DFT results

At the r2SCAN+rVV10 level, NaTl$_2$U$_3$Se$_8$ (space group R3m, no. 160) shows a unit cell volume (hexagonal axes) of 1396 Å³ and a number of formula units Z of 3.
According to GGA-PBEsol, rutile VO$_2$ has a unit cell volume of 57.84 Å³, a number of formula units Z of 2 and a volume per atom of 9.641 Å³.
According to HSE, CsTaO3 (space group C2/m) has a unit cell volume (Z = 8) of 714.4 Å³.
According to DFT-LDA, ScPd$_2$Ga (space group Fm$\bar{3}$m, no. 225) has a unit cell volume (Z = 4) of 241.7 Å³.
According to optB88-vdW, HfZr2CN2 (space group Immm) has a unit cell volume (12 atoms) of 147.5 Å³ and a volume per atom of 12.29 Å³.
According to DFT-LDA, wurtzite BP has a unit cell volume (Z = 2) of 45.35 Å³.
At the r²SCAN level, Nb$_5$GaAs$_2$ (space group I4/mcm, no. 140) shows a unit cell volume (32 atoms) of 529.6 Å³.
At the GGA-PBEsol level, Sr3Al3Ge2NbO14 (space group P321) shows a unit cell volume of 301.2 Å³ and a number of formula units Z of 1.
At the optB88-vdW level, hexagonal HoMnO$_3$ (space group P6$_3$cm, no. 185) shows a unit cell volume (30 atoms) of 369.3 Å³.
At the rev-vdW-DF2 level, PbMgSe$_2$ (space group Pmmn, no. 59) shows a unit cell volume of 231.7 Å³ and a number of atoms in the cell of 8.
At the r²SCAN level, CoPdPt2 (space group P4/mmm) shows a unit cell volume of 56.84 Å³ and a number of atoms in the cell of 4.
According to DFT-LDA, cubic Na$_3$PSe$_4$ (space group I$\bar{4}$3m, no. 217) has a unit cell volume (16 atoms) of 361.1 Å³ and a volume per atom of 22.57 Å³.
According to PET-OMat-S (machine-learned potential), ZrSi5C3Ge3 (space group P3m1) has a unit cell volume (Z = 1) of 198.7 Å³ and a volume per atom of 16.56 Å³.
At the DFT-LDA level, AlW$_7$ (space group P4/mmm, no. 123) shows a unit cell volume of 122.7 Å³ and a number of formula units Z of 1.
At the GGA-PBE level, PaRh₆As₄ (space group P-6m2) shows a unit cell volume of 175.8 Å³ and a number of atoms in the cell of 11.
According to r2SCAN+rVV10, Hf$_2$InC MAX phase has a unit cell volume of 139.3 Å³ and a number of formula units Z of 2.
At the r²SCAN level, La$_2$V$_2$Ge$_3$ (space group C2/m, no. 12) shows a unit cell volume of 939.5 Å³ and a number of formula units Z of 6.
At the r²SCAN level, Co$_3$Cu$_5$ (space group Pmm2, no. 25) shows a unit cell volume (8 atoms) of 89.88 Å³.
According to r²SCAN, La$_5$YGe$_4$ (space group P2$_1$/m, no. 11) has a unit cell volume (20 atoms) of 603.4 Å³.
According to r²SCAN, NaEu$_2$AlP$_3$ (space group C2/m, no. 12) has a unit cell volume of 1271 Å³ and a number of formula units Z of 8.
At the MACE-MPA-0 (machine-learned potential) level, Sn$_3$SiGe$_3$C$_3$ (space group Cm, no. 8) shows a unit cell volume (20 atoms) of 356.3 Å³ and a volume per atom of 17.81 Å³.
At the HSEsol level, SrCa$_2$F$_6$ (space group P$\bar{3}$m1, no. 164) shows a unit cell volume (9 atoms) of 125.9 Å³ and a volume per atom of 13.99 Å³.
At the HSE level, Cd$_3$Mg$_2$STe$_4$ (space group Cm, no. 8) shows a unit cell volume of 647.6 Å³ and a number of atoms in the cell of 20.
According to r2SCAN+rVV10, wurtzite-kesterite Ag$_2$ZnSnS$_4$ has a unit cell volume of 362.7 Å³ and a number of formula units Z of 2.